DFT results

We ran DFT (r2SCAN) on ZrPt5 (Cmmm) and found that its shear modulus is 84.9 GPa, its Young's modulus is 228 GPa, its Poisson's ratio (μ) is 0.34, its ρ is 18.5 g/cm^3, its bulk modulus under hydrostatic loading is 242 GPa and its universal anisotropy is 0.39.